First-principles data

wolframite-type gallium tantalate; r2SCAN+U; unit cell volume 127.2 Å³; number of formula units Z 2
hexagonal K5AgTe3 (potassium silver telluride) (P-62m, no. 189); r2SCAN+rVV10; volume of the conventional unit cell 381.3 Å³; number of atoms in the cell 9
tetragonal Au-Sn compound Au8Sn (I4/mmm, no. 139); PET-OMAD-S (machine-learned potential); cell volume V 316.0 Å³; number of atoms in the cell 18
Ti2N2S (I4/mmm); SG4; unit cell volume (Z = 2) 163.9 Å³
orthorhombic Ti-Mo-Pt compound TiMoPt2 (Pmma, no. 51); r²SCAN; volume of the unit cell (8 atoms) 121.8 Å³
orthorhombic Ti-Cr-Sn compound TiCrSn4 (F222, no. 22); r²SCAN; volume of the conventional unit cell (Z = 8) 1045 Å³
orthorhombic LiEuInS3 (lithium europium indium sulfide) (Cmcm, no. 63); r2SCAN+rVV10; unit-cell volume 518.6 Å³; number of atoms in the cell 24; volume per atom 21.61 Å³
hexagonal Rh-Sn compound RhSn (P63/mmc, no. 194); LDA; cell volume 73.48 Å³; number of atoms in the cell 4
orthorhombic TaWSn2S8 (tantalum tungsten tin sulfide) (Pmm2, no. 25); LDA; cell volume V (Z = 1) 240.7 Å³
rhombohedral Sr-Ni-Cu-Ga compound SrNiCuGa (R3m, no. 160); PET-OMat-S (machine-learned potential); cell volume V (hexagonal axes, 12 atoms) 245.0 Å³
hexagonal SnO2 (stannic oxide) (P6322, no. 182); GGA-PBEsol; unit cell volume (12 atoms) 287.7 Å³
cubic Sr2TaTcO6 (strontium tantalum technetium oxide) (Fm-3m, no. 225); GGA-PBEsol; volume of the conventional unit cell 503.6 Å³; number of formula units Z 4; volume per atom 12.59 Å³
rhombohedral CuHf6N4 (copper hafnium nitride) (R-3m, no. 166); r²SCAN; volume of the unit cell (hexagonal axes) 452.4 Å³; number of formula units Z 3
NiAs-type IrSn (P63/mmc); r²SCAN; cell volume (Z = 2) 77.68 Å³
rhombohedral BiScO3 (bismuth scandate) (R3c, no. 161); HSE06; cell volume V (hexagonal axes) 418.2 Å³; number of atoms in the cell 30
orthorhombic NbC (niobium monocarbide) (Cmcm, no. 63); vdW-DF3-opt2; unit cell volume (Z = 4) 97.41 Å³